r2SCAN with hybrid band edges run on 4H-SiC–Al0.6Si0.4O0.68N0.68 interface (remark: a learned potential made the glass) finished: ΔEv (barrier for holes from the semiconductor into the insulator) = 0.956 eV
r2SCAN+rVV10 run on antiperovskite Ti3AlC(100) with a trigonal Ta2C(01-11) overlayer finished: ideal work of separation (W_sep) = 4.26 J m-2, shortest film–substrate distance = 2.17 Å, Φ(film) − Φ(substrate) = 0.11 eV
HSE06 + SOC run on ordered Cd0.25Zn0.75Se (space group P-4m2), p-type conduction finished: thermopower S with 1e+18 carriers/cm³ at 300 K = 469 μV K⁻¹, thermopower S with 1e+19 carriers/cm³ at 300 K = 284 μV K⁻¹, thermopower S with 1e+20 carriers/cm³ at 300 K = 136 μV K⁻¹
r2SCAN+SOC run on InLaSi2 (space group P-3m1) finished: heat of formation = -0.46 eV/atom
r2SCAN+rVV10 run on PaHgRbCl6 (space group P-31c) finished: computed minimum direct band gap = 1.03 eV, computed E_gap with SO coupling = 0.89 eV
DFT (r2SCAN) run on Zr4SrSe8 (space group R-3m) finished: superconducting gap Δ = 0.10 meV, London length λL = 88 nm, coherence length = 640 nm, renormalized Sommerfeld coefficient γ0(1 + λep) = 17 mJ/(K² mol of formula units), sum of the spin-up and spin-down DOS at the Fermi energy = 0.38 per eV per atom, plasma frequency = 2.7 eV
DFT (r2SCAN) run on La2NiAl6Si4 (space group R-3m) finished: bare plasma frequency ωpl = 3.33 eV, rms band velocity at the Fermi level = 6.17 ×10⁵ m/s, ρ0 × λ = 28.7 ×10⁻¹⁶ Ω m², minimum plasma frequency = 1.97 eV, maximum plasma frequency = 3.84 eV, best-axis ρλ = 22.0 ×10⁻¹⁶ Ω m²
SevenNet-0 (machine-learned potential) run on Ga4AsBi3 (space group P-43m) finished: heat of formation = -0.04 eV/atom
the study of adsorption in BEEF-vdW (on RPBE's structures) run on Pd3Ni3Ta2(001) (space group P21/m), slab: large finished: BEEF-vdW ensemble uncertainty in the C adsorption energy = 0.30 eV, BEEF-vdW ensemble uncertainty in the O adsorption energy = 0.16 eV, Bayesian error estimate (BEEF-vdW) for the difference in carbon and oxygen adsorption energies = 0.37 eV
PBEsol+DMFT run on NiSn (space group P63/mmc) finished: largest persistent d-electron local moment in the paramagnet = 0.052 μB, largest unscreened (instantaneous) d-shell local moment = 0.970 μB, mass enhancement factor = 1.205
r2SCAN+rVV10 with HSE06 band edges run on BiSbTe3 (space group P2/m), Pb on Bi's site finished: (−1/0) level relative to the valence band maximum = 0.00 eV, (−1/0) level's depth below the conduction band minimum = 0.63 eV
SCAN run on Cr4InAuS8 (space group F-43m), neutral Au-on-Cr antisite defect, 28-atom cell, from the pure elements (remark: doubtful: it includes the strain energy of another functional's geometry) finished: defect formation energy = 3.74 eV
DFT (r2SCAN) run on ordered CoSb0.5As0.5 (space group Pmmn) finished: mean Bader atomic volume of cobalt = 11.5 Å^3, mean Bader atomic volume of antimony = 20.3 Å^3, mean Bader atomic volume of arsenic = 16.9 Å^3
DFT (r2SCAN) run on anti-ThCr2Si2-type BiLa2O2(101), top layer a half layer of Bi, then O finished: surface formation energy = 0.67 J m-2
DFT (r2SCAN) run on OsCa3LiO6(01-12) (space group R-3c), top layer a half layer of LiCa, then O finished: computed surface band gap = 1.47 eV
hybrid DFT (HSE06) run on Ti2GeO6(010) (space group C2/c), 12.3 Å film finished: E_vac − E_VBM = 7.62 eV
DFT (r2SCAN) run on In4Sb3N (space group P-43m) finished: heat of formation = 0.00 eV/atom
DFT (r2SCAN) run on Fe3B2 (space group P4/mbm) finished: average volume per atom = 8.8 Å^3/atom
r2SCAN+rVV10 run on AcHICl (space group R3m) finished: formation energy relative to the convex hull = 13 meV/atom, cohesive energy = 4.09 eV/atom, mass density = 5.70 g/cm3, spin-orbit-corrected formation energy per atom = -1.849 eV/atom
r2SCAN + SOC run on matlockite-type praseodymium oxide chloride, p-type conduction finished: thermopower S with 1e+18 carriers/cm³ at 900 K = 876 μV K⁻¹, thermopower S with 1e+19 carriers/cm³ at 900 K = 677 μV K⁻¹, thermopower S with 1e+20 carriers/cm³ at 900 K = 479 μV K⁻¹, thermopower S with 1e+21 carriers/cm³ at 900 K = 280 μV K⁻¹
DFT (r2SCAN) run on GaFe5 (space group P-3m1) finished: average volume per atom = 12.0 Å^3/atom
HSE06 + SOC run on boron nitride (space group P63/mmc), p-type conduction finished: thermopower S with 1e+18 carriers/cm³ at 600 K = 629 μV K⁻¹, thermopower S with 1e+19 carriers/cm³ at 600 K = 432 μV K⁻¹, thermopower S with 1e+20 carriers/cm³ at 600 K = 239 μV K⁻¹, thermopower S with 1e+21 carriers/cm³ at 600 K = 86 μV K⁻¹
DFT (r2SCAN) run on In4Cu2Y3 (space group C2/m) finished: width of the hyperbolic region = 0.00 eV, average imaginary part of the interband relative permittivity (800–2500 nm) = 28
r2SCAN with HSE06 band edges run on InNbO4 (space group P2/c), F on O's site, site 4g at 0.24 0.12 0.6 (remark: further charges may be stable) finished: (0/+1) level relative to the valence band maximum = 3.89 eV
HSE06 + SOC run on lutetium orthoaluminate (space group I4/mcm), conduction-band electrons finished: peak relaxation-time-normalized power factor at 300 K = 3.7 ×10¹⁰ W/(m K² s), peak relaxation-time-normalized power factor at 600 K = 10 ×10¹⁰ W/(m K² s), peak relaxation-time-normalized power factor at 900 K = 18 ×10¹⁰ W/(m K² s)
r2SCAN+rVV10 run on C12H14AgN3O3S (space group Pc) finished: electron effective mass at 10° from the normal to the bc plane = 1.8 m_e, effective mass of electrons at an angle of 10° to the crystallographic c axis = 5.7 m_e
r2SCAN with HSE06 band edges run on lutetium digermanate (space group P-1), O self-interstitial (remark: further charges may be stable) finished: zero-phonon line (ZPL) for electron capture at q = -1 = 3.40 eV, structural relaxation energy after a defect of charge -1 captures an electron = 1.65 eV, mean phonon energy ħω for electron capture at q = -1 = 52 meV, HR factor S, lower limit (e⁻ capture, charge state -1) = 31.8, classical NMP barrier (e⁻ capture, initial charge state -1) = 0.46 eV, free-to-bound emission peak (radiative electron capture, initial q = -1) = 1.75 eV
r2SCANh run on GaLa2N3 (space group C2/c) finished: heat of formation = -1.28 eV/atom
DFT (r2SCAN) run on aluminium orthovanadate(01-1) (space group P-1), top layer O, then 2 O, from the bulk band edges finished: CBM depth below vacuum = 4.26 eV
hybrid DFT (HSE06) run on RaN (space group C2/m) finished: computed E_gap = 0.86 eV
DFT (r2SCAN) run on Pd2Mg2Si3 (space group C2/m) finished: second-order elastic constant C44 = 63.0 GPa, second-order elastic constant C55 = 52.9 GPa, second-order elastic constant C66 = 22.1 GPa, second-order elastic constant C15 = 5.1 GPa, second-order elastic constant C25 = 1.6 GPa, second-order elastic constant C35 = 20.6 GPa
DFT (r2SCAN) run on TaSbO4(010) (space group Pnna), top layer a half layer of Sb, then O finished: direction-averaged surface stress (tensile positive) = -1.0 N/m